Computed values

Zr2RuIn in P4/mmm, tetragonal; DFT (r2SCAN); cell volume per atom 20.0 Å³/atom
Fe5Rh3 in Cmmm, orthorhombic; DFT (r2SCAN); interband contribution to ε2 at 0.5 eV 39; interband contribution to ε2 at 0.75 eV 58; interband contribution to ε2 at 1 eV 40; interband contribution to ε2 at 1.25 eV 29; interband contribution to ε2 at 1.5 eV 25; interband contribution to ε2 at 2 eV 24
Sn2GeAs2 in R-3m, compare: mixture; LDA against the same mixture relaxed again; formation energy with respect to competing phases (LDA) 62 meV/atom
C8H8Ag2N4O5S in P-1, triclinic; r2SCAN+rVV10; elastic constant C11 37.4 GPa; elastic constant C12 25.5 GPa; elastic constant C13 40.4 GPa; elastic constant C22 52.0 GPa; elastic constant C23 38.1 GPa; elastic constant C33 128 GPa
BaMgF4 in Cmc21; DFT (r2SCAN); C33 102 GPa; C44 25.0 GPa; C66 32.9 GPa
ThCr2Si2-type BaPd2As2; B3LYP; cell volume per atom 22.4 Å³/atom
Mn2FeRh in I-4m2, tetragonal; DFT (r2SCAN); Vzz(Fe) -4.18 ×10²¹ V/m²; EFG asymmetry parameter η at the Fe site 0.00; Vzz(Rh) 3.35 ×10²¹ V/m²; EFG asymmetry parameter η at the Rh site 0.00
SiP in C2/m, monoclinic; r2SCAN+rVV10 and r2SCAN; band center of the strongest IR absorption 470 cm⁻¹; maximum IR mode intensity 192 km/mol; infrared intensity sum 389 km/mol; maximum polar LO phonon wavenumber 547 cm⁻¹